{"formula": "diamond-cubic Ge", "sg": "Fd-3m", "case": "Al on Ge's site next to B on Ge's site", "xc": "DFT-HSE06", "defect magnetic moment μ in the q = -2 state [μB]": 0}
{"formula": "NaB13C2", "sg": "#74", "xc": "DFT-r2SCAN", "energy above hull (E_hull) [meV/atom]": 0.0, "E_coh [eV/atom]": 6.24, "crystal density [g/cm3]": 2.50}
{"formula": "CdZn3Te4", "sg": "#215", "xc": "r2SCAN+rVV10", "constant-volume specific heat (Cv, 298 K) [kJ/(kg K)]": 0.236}
{"formula": "LiUN2", "sg": "I41/amd", "case": "at 600 K", "xc": "DFT-r2SCAN", "median free path of the heat carriers [nm]": 40, "median group velocity of heat-carrying phonons [km/s]": 2.7, "median τph (heat carriers) [ps]": 11}
{"formula": "Sc4Te4Se", "sg": "#12", "case": "bromine-for-tellurium substitution (BrTe) (5-fold site), 1-in-12 replacement", "xc": "DFT (LDA)", "electronic DOS in a window of about ±0.4 eV centered on the Fermi energy [states/eV per atom]": 0.499}
{"formula": "CuGaSi2As4", "sg": "#121", "xc": "DFT-r2SCAN", "cell volume per atom [Å³ per atom]": 21.0}
{"formula": "TlPm(SeO4)2", "sg": "C2/m", "xc": "DFT-r2SCAN", "hole effective mass mh* at 19° to the [10−1] axis [m_e]": 1.6, "hole eff. mass (b direction) [m_e]": 3.2, "hole effective mass mh* at 16° to the [101] axis [m_e]": 6.0}
{"formula": "amorphous Hf54Sc25Zr21 oxide", "xc": "r2SCAN+rVV10", "remark": "a learned potential made the glass", "Cahill minimum lattice thermal conductivity at 300 K [W m⁻¹ K⁻¹]": 0.99, "Cahill-Pohl minimum thermal conductivity at high temperature [W m⁻¹ K⁻¹]": 1.1, "speed of sound (longitudinal) [km/s]": 5.29, "transverse sound speed cT [km/s]": 2.70}
{"formula": "BaPdSb", "sg": "#187", "xc": "r2SCAN+rVV10", "real part of the dielectric constant at a wavelength of 633 nm": -2.1, "imaginary dielectric function ε2(633 nm)": 14}
{"formula": "V5Mo", "sg": "#164", "case": "biaxially strained by -1.2% in the (0001) plane", "xc": "DFT-PBEsol", "electronic DOS in a window of about ±0.2 eV centered on the Fermi energy [states/eV per atom]": 1.429, "energy relative to the unstrained structure [meV/atom]": 2.012, "avg. in-plane stress (+ = tension) [GPa]": -2.083}
{"formula": "NiGe(001)/Ge(001), Cu interstitial at the interface", "case": "1.03·10¹⁴ at./cm²", "xc": "DFT-r2SCAN", "remark": "another sort of site lies lower; the contact is strongly strained; an idealized interface; this method failed its lab check", "ΔE vs. main interface site (Ge site, Ge interior) [eV]": 1.72, "E(interstitial in Ge interior) − E(main interface site) [eV]": 1.93, "energy of an interstitial at the interface relative to the main interface site [eV]": 0.00, "E(Ni site, 5th atomic layer of NiGe) − E(main interface site) [eV]": -0.03, "interstitial energy in the NiGe interior with respect to the main interface site [eV]": 1.10, "E_rel (Ni site, NiGe interior, main interface site = 0) [eV]": 0.31}
{"formula": "Nb5Ru", "sg": "#123", "case": "biaxially strained by +2% in the (001) plane", "xc": "DFT-PBEsol", "cell volume per atom [Å³ per atom]": 17.1}
{"formula": "C14 Mo2Co3Si", "xc": "DFT-r2SCAN", "ΔEf [eV/atom]": -0.18}
{"formula": "MgCd2Se3", "sg": "Imm2", "xc": "r2SCAN+rVV10", "average vibrational frequency of the magnesium atoms [cm⁻¹]": 250, "average vibrational frequency of the cadmium atoms [cm⁻¹]": 99, "average vibrational frequency of the selenium atoms [cm⁻¹]": 144}
{"formula": "(100)-oriented LaMoO3 surface", "sg": "#62", "xc": "r2SCAN+U", "γ_surf [J/m²]": 1.48}
{"formula": "NbMn2B4", "sg": "#71", "xc": "r2SCAN+SOC", "magneto-crystalline anisotropy energy density K_MCA [MJ/m³]": 0.66, "E_MAE [meV per magnetic atom]": 0.13, "μ₀H_K [T]": 1.9, "κ (magnetic hardness)": 1.05, "theoretical limit of the magnetic energy product (BH)_max [kJ/m³]": 151, "spin-only magnetisation [T]": 0.87}
{"formula": "Y2FePtC", "sg": "P4/mmm", "xc": "DFT-r2SCAN", "unscreened Drude plasma frequency ħω_p [eV]": 3.60, "lowest principal unscreened plasma frequency [eV]": 2.98, "lowest-energy plasmon [eV]": 7.43, "solar absorptance αs (opaque) [%]": 49, "daylight transmission at 10 nm thickness [%]": 27, "width of the hyperbolic region [eV]": 0.00}
{"formula": "GaAl3N4", "sg": "#8", "case": "at 600 kelvin", "xc": "DFT-r2SCAN", "lattice thermal conductivity (kL) [W m⁻¹ K⁻¹]": 58, "isotope-pure lattice thermal conductivity (LTC) [W m⁻¹ K⁻¹]": 58, "lattice thermal conductivity at a grain size of 100 nm [W m⁻¹ K⁻¹]": 26, "phononic thermal diffusivity [mm²/s]": 17, "CV per unit volume [MJ/(m³ K)]": 3.40, "heat-capacity-weighted anharmonic linewidth (% of frequency)": 0.64}
{"formula": "Y2InB2", "sg": "#65", "xc": "DFT-r2SCAN", "rigidity modulus [GPa]": 59.6, "tensile modulus [GPa]": 144, "Poisson's ratio ν": 0.21, "crystal density [g/cm3]": 5.67, "bulk modulus of elasticity [GPa]": 78.6, "AU": 0.85}
{"formula": "Li3U2ZrS6", "sg": "#12", "xc": "DFT-r2SCAN", "shortest Li–S bond length [Å]": 2.60, "shortest Zr–S bond length [Å]": 2.64, "shortest U–S bond length [Å]": 2.77}
{"formula": "YAuGa6", "sg": "#123", "xc": "DFT-r2SCAN", "stiffness coefficient c11 [GPa]": 92.4, "stiffness coefficient c12 [GPa]": 88.9, "stiffness coefficient c13 [GPa]": 67.2, "stiffness coefficient c33 [GPa]": 134, "stiffness coefficient c44 [GPa]": 34.9, "stiffness coefficient c66 [GPa]": 23.8}
{"formula": "Ni12GeSi3", "sg": "#123", "xc": "DFT-r2SCAN", "width of the hyperbolic region [eV]": 0.00, "mean imaginary part of the interband dielectric function from 800 to 2500 nm": 55}
{"formula": "Y2BiF11", "sg": "#72", "xc": "r2SCAN shifted to the HSE06 gap", "lowest photon energy with direct absorption coefficient α_dir ≥ 1 μm⁻¹ [eV]": 3.90, "calculated absorption onset relative to the band gap [eV]": 0.63, "lowest photon energy with direct absorption coefficient α_dir ≥ 10 μm⁻¹ [eV]": 4.18, "coefficient of direct absorption for 589 nm light [per μm]": 0.00, "theoretical maximum power conversion efficiency of a 0.5 μm thick solar cell from direct absorption [%]": 0.5}
{"formula": "Li2CdGeSe4", "sg": "#31", "xc": "r2SCAN+rVV10", "cell volume per atom [Å³ per atom]": 24.3}